Simulation summary

MgZn4SSe4 in R3m by r²SCAN => volume of the unit cell (hexagonal axes) 681.4 Å³, number of formula units Z 3
In4AgCu3ZrHf3Mg4 in No. 160 by PBEsol => cell volume V (hexagonal axes, 48 atoms) 899.0 Å³, volume per atom 18.73 Å³
Cd2RaAs2 in No. 164 by PET-MAD-S 1.6 (machine-learned potential) => volume of the conventional unit cell (5 atoms) 145.7 Å³
TiSiC2 in R3m by PET-MAD-S 1.6+D3(BJ) (machine-learned potential) => conventional cell volume (hexagonal axes) 276.7 Å³, number of formula units Z 6
cubic Laves phase Al2Pu by HISS (remark: not the ground state) => unit cell volume (Z = 8) 480.4 Å³, volume per atom 20.02 Å³
Au2NiIr2 in No. 166 by r²SCAN => conventional cell volume (hexagonal axes, Z = 3) 223.8 Å³
SnH3BCl5NSi in No. 11 by rVV10 => unit cell volume 498.3 Å³, number of atoms in the cell 24
W2SSe3 in Pmn21 by PBE+D3(BJ) => cell volume (12 atoms) 231.2 Å³
Sc4PdNi2Cu in R-3m by GAM => unit-cell volume (hexagonal axes, 24 atoms) 420.4 Å³
Zn2SCl2 in No. 164 by PET-OMat-S+D3(BJ) (machine-learned potential) => unit cell volume (Z = 1) 96.10 Å³
CaSbO2I in No. 11 by r²SCAN => cell volume 222.6 Å³, number of atoms in the cell 10, volume per atom 22.26 Å³
Rb3FeSe4 in C2 by r²SCAN+rVV10 => cell volume V 525.0 Å³, number of atoms in the cell 16, volume per atom 32.81 Å³